crystal	symmetry	theory	result
AlF6LiMg	P-31c	r²SCAN	unit cell volume (Z = 2) 172.3 Å³
CuIn2Se4V	C2	r²SCAN+rVV10	unit cell volume (16 atoms) 401.9 Å³
AsNaZn	F-43m	GGA-PBEsol	unit cell volume 242.8 Å³; number of atoms in the cell 12
CaMnS4Si	Ama2	r²SCAN	unit cell volume (Z = 4) 612.4 Å³; volume per atom 21.87 Å³
SSe2Ti	P21/m	vdW-DF-cx	unit cell volume 158.9 Å³; number of atoms in the cell 8
ordered Rb0.25K0.75Cl	Pm-3m	r²SCAN+rVV10	unit cell volume (8 atoms) 253.1 Å³; volume per atom 31.64 Å³
W3S4Se2	Cm	PET-OMAD-S+D3(BJ) (machine-learned potential)	unit cell volume (Z = 2) 310.3 Å³
B1 CaO	-	PET-MAD (a learned potential that was trained on r²SCAN), at its own relaxed structure and not DFT's	unit cell volume 110.5 Å³; number of formula units Z 4